Computed values

- Al6P5As [No. 156]: GFN1-xTB (tight binding) volume of the conventional unit cell 257.7 Å³, number of atoms in the cell 12
- ScHf7O16 [No. 225]: r2SCAN0 unit cell volume 1024 Å³, number of formula units Z 4
- rocksalt tin(II) sulfide [No. 225]: DFT (LDA) conventional cell volume (Z = 4) 187.0 Å³, volume per atom 23.38 Å³
- Ba2SnTiO6 [No. 123]: DFT-PBEsol unit cell volume (10 atoms) 132.9 Å³
- IrRh5Co8 [C2]: DFT-r2SCAN (remark: doubtful) conventional cell volume 348.5 Å³, number of formula units Z 2, volume per atom 12.45 Å³
- Al2SeS [No. 187]: SevenNet-l3i5+D3(BJ) (machine-learned potential) cell volume V 182.0 Å³, number of formula units Z 2
- Ga2InN3 [No. 71]: PET-MAD-S 1.6 (machine-learned potential) unit cell volume (12 atoms) 125.9 Å³
- K7CaY2B15O30 [R32]: DFT-r2SCAN unit cell volume (hexagonal axes, Z = 3) 2287 Å³
- antimony(III) sulfide (Sb2S3) [No. 166]: HSE06+D3 volume of the conventional unit cell (hexagonal axes) 345.0 Å³, number of formula units Z 3, volume per atom 23.00 Å³
- RuRh4Si5 [No. 65]: DFT-PBEsol unit cell volume 253.8 Å³, number of formula units Z 2, volume per atom 12.69 Å³
- Cu2Sb-type dimanganese antimonide: PET-OMat-S (machine-learned potential) volume of the conventional unit cell 101.1 Å³, number of formula units Z 2
- CsCl-type strontia: r2SCAN+rVV10 unit cell volume 29.48 Å³, number of atoms in the cell 2, volume per atom 14.74 Å³
- ScAgS2 [No. 113]: PET-OMAD-S (machine-learned potential) unit cell volume (8 atoms) 147.6 Å³
- InPd5As [No. 123]: DFT-HSE06 unit-cell volume (7 atoms) 112.6 Å³, volume per atom 16.08 Å³
- InGa3P2Sb2 [No. 160]: DFT-PBEsol unit cell volume (hexagonal axes) 612.4 Å³, number of formula units Z 3
- Ba3ZrTi2O9 [No. 25]: DFT-r2SCAN unit cell volume 205.2 Å³, number of formula units Z 1